formula & symmetry & functional & result & experiment \\
\hline
rock salt neptunium monoselenide & - & r2SCAN+rVV10 & ρ 10.31 g/cm3; cohesive energy E_c 5.51 eV/atom & - \\
LuSI & Pmmn & r2SCAN+D4 & ρ 5.62 g/cm3; formation energy with respect to competing phases -21 meV per atom & LuSI (hexagonal): density = 5.7 g/cm³ (X-ray density) \\
BaPtSn & Pnma & r²SCAN & ρ 9.46 g/cm3; formation energy with respect to competing phases 101 meV per atom; cohesive energy E_c 4.52 eV/atom; N(E_F) 0.31 per eV per atom & - \\
scandium rhodium germanide ScRhGe & Pnma & r²SCAN & ρ 7.34 g/cm3; formation energy with respect to competing phases -61 meV per atom; cohesive energy E_c 5.50 eV/atom; N(E_F) 0.34 per eV per atom & - \\
CdMnTe2 & I-42d & r2SCAN+rVV10 & ρ 5.38 g/cm3; formation energy with respect to competing phases 7 meV per atom; cohesive energy E_c 2.98 eV/atom & - \\
rubidium telluride RbTe & Pbam & r2SCAN+rVV10 & ρ 4.58 g/cm3; formation energy with respect to competing phases -26 meV per atom; cohesive energy E_c 2.70 eV/atom & - \\
Cs₂NaYBr₆ double perovskite & - & PBE & ρ 3.74 g/cm3; formation energy with respect to competing phases -7 meV per atom; cohesive energy E_c 3.36 eV/atom & Cs2NaYBr6 (Fm-3m): density = 3.9 g/cm³ (Ce-doped) \\
NaLiSiS3 & Pna21 & r2SCAN+rVV10 & ρ 2.01 g/cm3; formation energy with respect to competing phases 32 meV per atom; cohesive energy E_c 3.97 eV/atom & - \\
potassium gadolinium telluride KGdTe₄ & P4/nbm & r2SCAN+rVV10 & ρ 5.79 g/cm3; formation energy with respect to competing phases -8 meV per atom; cohesive energy E_c 3.64 eV/atom & - \\
LiCaMg intermetallic & Cmcm & r²SCAN & ρ 1.41 g/cm3; formation energy with respect to competing phases -3 meV per atom; cohesive energy E_c 1.87 eV/atom; N(E_F) 0.60 per eV per atom & - \\
neodymium nitride Nd₂N₃ & I-43d & r2SCAN+rVV10 & ρ 7.85 g/cm3; formation energy with respect to competing phases 201 meV per atom & - \\
Al4CS4 & Cmc21 & r²SCAN & ρ 2.32 g/cm3; cohesive energy E_c 4.68 eV/atom & - \\
Sb₃O₄Cl & P2/c & r²SCAN & ρ 5.26 g/cm3; formation energy with respect to competing phases 1 meV per atom; cohesive energy E_c 3.91 eV/atom & - \\
NiMn2F6 & P2 & r2SCAN+U & ρ 4.28 g/cm3 & - \\
tungsten silicide W₂Si & I4/mcm & r²SCAN & ρ 15.20 g/cm3; formation energy with respect to competing phases 19 meV per atom; cohesive energy E_c 7.00 eV/atom; N(E_F) 0.54 per eV per atom & - \\
holmium chromium carbide Ho₂Cr₂C₃ & C2/m & PBE & ρ 8.38 g/cm3; formation energy with respect to competing phases -82 meV per atom; N(E_F) 0.67 per eV per atom & - \\